{"formula": "CoMnSe4", "sg": "P2/m", "xc": "r²SCAN+rVV10", "N_3d(EF) of Co in states/(eV·Co atom)": 0.60, "N_3d(EF) of Mn in states/(eV·Mn atom)": 0.14, "N_4p(EF) of Se in states/(eV·Se atom)": 0.43}
{"formula": "hexagonal Y2Ni17", "xc": "r²SCAN", "N_4d(EF) of Y in states/(eV·Y atom)": 0.22, "N_3d(EF) of Ni in states/(eV·Ni atom)": 0.98}
{"formula": "FeAmI6", "sg": "C2/m", "xc": "r²SCAN+U+rVV10", "N_3d(EF) of Fe in states/(eV·Fe atom)": 0.11, "N_6d(EF) of Am in states/(eV·Am atom)": 0.014, "N_5f(EF) of Am in states/(eV·Am atom)": 1.62, "N_5p(EF) of I in states/(eV·I atom)": 0.38}
{"formula": "Ba7Bi2SbO2", "sg": "I4/mmm", "xc": "r²SCAN+rVV10", "N_5d(EF) of Ba in states/(eV·Ba atom)": 0.58, "N_6s(EF) of Bi in states/(eV·Bi atom)": 0.006, "N_6p(EF) of Bi in states/(eV·Bi atom)": 0.078, "N_5s(EF) of Sb in states/(eV·Sb atom)": 0.011, "N_5p(EF) of Sb in states/(eV·Sb atom)": 0.066, "N_2p(EF) of O in states/(eV·O atom)": 0.008}
{"formula": "Sc4FeRh", "sg": "C2/c", "xc": "r²SCAN", "N_3d(EF) of Sc in states/(eV·Sc atom)": 0.73, "N_3d(EF) of Fe in states/(eV·Fe atom)": 0.75, "N_4d(EF) of Rh in states/(eV·Rh atom)": 0.26}
{"formula": "Ni4ZnGa", "sg": "C2/m", "xc": "r²SCAN", "N_3d(EF) of Ni in states/(eV·Ni atom)": 0.78, "N_3d(EF) of Zn in states/(eV·Zn atom)": 0.017, "N_4s(EF) of Ga in states/(eV·Ga atom)": 0.062, "N_4p(EF) of Ga in states/(eV·Ga atom)": 0.23}
{"formula": "YMg3Au4", "sg": "P4/mmm", "xc": "r²SCAN", "N_4d(EF) of Y in states/(eV·Y atom)": 0.98, "N_5d(EF) of Au in states/(eV·Au atom)": 0.063}
{"formula": "Ca3Sn2", "sg": "P4/mbm", "xc": "r²SCAN", "N_3d(EF) of Ca in states/(eV·Ca atom)": 0.39, "N_5s(EF) of Sn in states/(eV·Sn atom)": 0.006, "N_5p(EF) of Sn in states/(eV·Sn atom)": 0.34}
{"formula": "Mg2BiN", "sg": "R-3m", "xc": "r²SCAN", "N_6s(EF) of Bi in states/(eV·Bi atom)": 0.028, "N_6p(EF) of Bi in states/(eV·Bi atom)": 0.33, "N_2p(EF) of N in states/(eV·N atom)": 0.012}
{"formula": "SrAg2AuIn", "sg": "Imm2", "xc": "r²SCAN", "N_4d(EF) of Sr in states/(eV·Sr atom)": 0.35, "N_4d(EF) of Ag in states/(eV·Ag atom)": 0.040, "N_5d(EF) of Au in states/(eV·Au atom)": 0.059, "N_5s(EF) of In in states/(eV·In atom)": 0.087, "N_5p(EF) of In in states/(eV·In atom)": 0.62}
{"formula": "L21 TmPd2Sn", "xc": "r²SCAN", "N_5d(EF) of Tm in states/(eV·Tm atom)": 0.48, "N_4d(EF) of Pd in states/(eV·Pd atom)": 0.26, "N_5s(EF) of Sn in states/(eV·Sn atom)": 0.032, "N_5p(EF) of Sn in states/(eV·Sn atom)": 0.51}
{"formula": "Y5Co2Rh", "sg": "I4/mcm", "xc": "r²SCAN", "N_4d(EF) of Y in states/(eV·Y atom)": 0.77, "N_3d(EF) of Co in states/(eV·Co atom)": 0.65, "N_4d(EF) of Rh in states/(eV·Rh atom)": 0.18}
{"formula": "Y4SiSe2", "sg": "Cmcm", "xc": "r²SCAN+rVV10", "N_4d(EF) of Y in states/(eV·Y atom)": 0.74, "N_3p(EF) of Si in states/(eV·Si atom)": 0.081, "N_4p(EF) of Se in states/(eV·Se atom)": 0.060}
{"formula": "Sr2Pt4ZnGa3", "sg": "P-4m2", "xc": "r²SCAN", "N_4d(EF) of Sr in states/(eV·Sr atom)": 0.37, "N_5d(EF) of Pt in states/(eV·Pt atom)": 0.36, "N_3d(EF) of Zn in states/(eV·Zn atom)": 0.009, "N_4s(EF) of Ga in states/(eV·Ga atom)": 0.094, "N_4p(EF) of Ga in states/(eV·Ga atom)": 0.51}
{"formula": "Y2ScInC", "sg": "P4/mmm", "xc": "r²SCAN", "N_4d(EF) of Y in states/(eV·Y atom)": 0.12, "N_3d(EF) of Sc in states/(eV·Sc atom)": 0.14, "N_5s(EF) of In in states/(eV·In atom)": 0.001, "N_5p(EF) of In in states/(eV·In atom)": 0.072, "N_2p(EF) of C in states/(eV·C atom)": 0.006}
{"formula": "BaSn2", "sg": "P6_3/mmc", "xc": "r²SCAN", "N_5d(EF) of Ba in states/(eV·Ba atom)": 0.11, "N_5s(EF) of Sn in states/(eV·Sn atom)": 0.014, "N_5p(EF) of Sn in states/(eV·Sn atom)": 0.061}
{"formula": "MoOs3", "sg": "P6_3/mmc", "xc": "r²SCAN", "N_4d(EF) of Mo in states/(eV·Mo atom)": 0.48, "N_5d(EF) of Os in states/(eV·Os atom)": 0.76}
{"formula": "Ba3YMg4", "sg": "P4/mmm", "xc": "r²SCAN", "N_5d(EF) of Ba in states/(eV·Ba atom)": 0.94, "N_4d(EF) of Y in states/(eV·Y atom)": 1.18}
{"formula": "HfGeTe", "sg": "P4/nmm", "xc": "r²SCAN", "N_5d(EF) of Hf in states/(eV·Hf atom)": 0.36, "N_4s(EF) of Ge in states/(eV·Ge atom)": 0.021, "N_4p(EF) of Ge in states/(eV·Ge atom)": 0.13, "N_5s(EF) of Te in states/(eV·Te atom)": 0.007, "N_5p(EF) of Te in states/(eV·Te atom)": 0.070}
{"formula": "Rb12Au6O", "sg": "R-3", "xc": "r²SCAN", "N_5d(EF) of Au in states/(eV·Au atom)": 0.008, "N_2p(EF) of O in states/(eV·O atom)": 0.23}
{"formula": "IrAgZn2", "sg": "P4/mmm", "xc": "r²SCAN", "N_5d(EF) of Ir in states/(eV·Ir atom)": 0.38, "N_4d(EF) of Ag in states/(eV·Ag atom)": 0.035, "N_3d(EF) of Zn in states/(eV·Zn atom)": 0.013}
{"formula": "Mg6AgGa5", "sg": "Cmmm", "xc": "r²SCAN", "N_4d(EF) of Ag in states/(eV·Ag atom)": 0.045, "N_4s(EF) of Ga in states/(eV·Ga atom)": 0.084, "N_4p(EF) of Ga in states/(eV·Ga atom)": 0.42}
{"formula": "CaCuAg", "sg": "P-6m2", "xc": "r²SCAN", "N_3d(EF) of Ca in states/(eV·Ca atom)": 0.34, "N_3d(EF) of Cu in states/(eV·Cu atom)": 0.055, "N_4d(EF) of Ag in states/(eV·Ag atom)": 0.032}
{"formula": "YPt8", "sg": "I4/mmm", "xc": "r²SCAN", "N_4d(EF) of Y in states/(eV·Y atom)": 0.14, "N_5d(EF) of Pt in states/(eV·Pt atom)": 1.10}
{"formula": "Zr4ZnGa", "sg": "I422", "xc": "r²SCAN", "N_4d(EF) of Zr in states/(eV·Zr atom)": 0.78, "N_3d(EF) of Zn in states/(eV·Zn atom)": 0.016, "N_4s(EF) of Ga in states/(eV·Ga atom)": 0.026, "N_4p(EF) of Ga in states/(eV·Ga atom)": 0.26}
{"formula": "Ca2MnPd3Ge4", "sg": "P-4m2", "xc": "r²SCAN", "N_3d(EF) of Ca in states/(eV·Ca atom)": 0.29, "N_3d(EF) of Mn in states/(eV·Mn atom)": 0.47, "N_4d(EF) of Pd in states/(eV·Pd atom)": 0.27, "N_4s(EF) of Ge in states/(eV·Ge atom)": 0.050, "N_4p(EF) of Ge in states/(eV·Ge atom)": 0.47}
{"formula": "ScTiRh6", "sg": "P4/mmm", "xc": "r²SCAN", "N_3d(EF) of Sc in states/(eV·Sc atom)": 0.52, "N_3d(EF) of Ti in states/(eV·Ti atom)": 0.78, "N_4d(EF) of Rh in states/(eV·Rh atom)": 0.77}
{"formula": "Mg5In4Sn2", "sg": "Pbam", "xc": "r²SCAN", "N_5s(EF) of In in states/(eV·In atom)": 0.11, "N_5p(EF) of In in states/(eV·In atom)": 0.42, "N_5s(EF) of Sn in states/(eV·Sn atom)": 0.070, "N_5p(EF) of Sn in states/(eV·Sn atom)": 0.49}
{"formula": "CaPt5Si2", "sg": "Immm", "xc": "r²SCAN", "N_3d(EF) of Ca in states/(eV·Ca atom)": 0.32, "N_5d(EF) of Pt in states/(eV·Pt atom)": 0.22, "N_3p(EF) of Si in states/(eV·Si atom)": 0.31}
{"formula": "NiTe2", "sg": "Pa-3", "xc": "r²SCAN", "N_3d(EF) of Ni in states/(eV·Ni atom)": 0.20, "N_5s(EF) of Te in states/(eV·Te atom)": 0.008, "N_5p(EF) of Te in states/(eV·Te atom)": 0.12}
{"formula": "TaNbMn2", "sg": "Fm-3m", "xc": "r²SCAN", "N_5d(EF) of Ta in states/(eV·Ta atom)": 0.16, "N_4d(EF) of Nb in states/(eV·Nb atom)": 0.20, "N_3d(EF) of Mn in states/(eV·Mn atom)": 0.28}
{"formula": "Sc4Rh2ZnGa", "sg": "R-3m", "xc": "r²SCAN", "N_3d(EF) of Sc in states/(eV·Sc atom)": 0.49, "N_4d(EF) of Rh in states/(eV·Rh atom)": 0.35, "N_3d(EF) of Zn in states/(eV·Zn atom)": 0.011, "N_4s(EF) of Ga in states/(eV·Ga atom)": 0.038, "N_4p(EF) of Ga in states/(eV·Ga atom)": 0.28}